According to r2SCAN+rVV10, melt-quenched amorphous SiC0.676N1.027 (2.584 g/cc) (remark: a learned potential made the glass) has an E-modulus of 214.292 GPa, an average coordination number of 3.373, a mean nearest-neighbour bond distance of 1.746 Å, a formation energy relative to the pure elements of -0.446 eV atom⁻¹ and a pressure (p) of -5.779 GPa.

At the r2SCAN+rVV10 level, melt-quenched amorphous boron-nitrogen (56 at.% B and 44 at.% N, 3.434 g/cc) (remark: a learned potential made the glass) shows an E-modulus of 719.119 GPa, an average coordination number of 4.080, a mean nearest-neighbour bond distance of 1.557 Å, a formation energy relative to the pure elements of -0.672 eV atom⁻¹ and a pressure (p) of 34.503 GPa.